compound	space group	case	method	refractive index at 589 nm, if that lies below the direct gap, on HSE06's bands	birefringence at 589 nm, if that lies below the direct gap, on HSE06's bands
ordered Ba0.5Sr0.5TiO3	P4/mmm	wavelength: 589	HSE06 with independent particles, at 589 nm	2.28	0.003